{"compound": "CeMg2Cu9", "space_group": "P63/mmc", "method": "r2SCAN", "net magnetic moment μ [μ_B/atom]": 0.00}
{"compound": "ordered HgTe0.25S0.75", "space_group": "I-42m", "method": "r2SCAN+rVV10", "net magnetic moment μ [μ_B/atom]": 0.00}
{"compound": "ordered Mg0.75Zn0.25Se", "space_group": "Pmn21", "method": "r2SCAN", "net magnetic moment μ [μ_B/atom]": 0.00}
{"compound": "Ca6InGa2", "space_group": "Immm", "method": "r2SCAN", "net magnetic moment μ [μ_B/atom]": 0.04}